{"formula": "Pm-3m RbHgF3(110) on I-42d CuGaSe2(110)", "xc": "r2SCAN+rVV10", "ideal work of separation [J m-2]": 0.95, "minimum interfacial distance [Å]": 1.82, "dipole-induced potential shift at the interface [eV]": 0.14}
{"formula": "Pnma SrZrO3(001) on F-43m CdTe(110)", "xc": "r2SCAN+rVV10", "ideal work of separation [J m-2]": 0.653, "minimum interfacial distance [Å]": 2.20, "dipole-induced potential shift at the interface [eV]": -0.371}
{"formula": "film of W (110) on V-terminated V2AlC (0001)", "xc": "r2SCAN+rVV10", "ideal work of separation [J m-2]": 5.87, "work of adhesion W_ad (at most 2γ_metal) [J m-2]": 5.87, "equilibrium contact angle [degrees]": 59.9, "interface spacing [Å]": 2.26}
{"formula": "tetragonal SrS2 (100)/monoclinic BiVO4 (11-1) interface, lattice match 2", "xc": "r2SCAN+rVV10", "ideal work of separation [J m-2]": 0.983, "minimum interfacial distance [Å]": 2.46, "dipole-induced potential shift at the interface [eV]": 0.644}
{"formula": "Fm-3m Au(111) on I-42d CuAlS2(101)", "xc": "r2SCAN+rVV10", "remark": "this method failed a lab check: work of separation", "ideal work of separation [J m-2]": 1.05}
{"formula": "tetragonal Mn2Au (110)/rhombohedral RbSmSe2 (10-14) interface", "xc": "r2SCAN+rVV10", "remark": "this method failed a lab check: work of separation", "ideal work of separation [J m-2]": 0.876}
{"formula": "orthorhombic CrB (010)/orthorhombic BaI2 (100) interface", "xc": "r2SCAN+rVV10", "remark": "this method failed a lab check: work of separation", "ideal work of separation [J m-2]": 0.80}
{"formula": "tetragonal Nb5Te4 (110)/cubic YMg (110) interface", "xc": "r2SCAN+rVV10", "ideal work of separation [J m-2]": 1.48, "minimum interfacial distance [Å]": 2.74, "CPD [eV]": 0.16}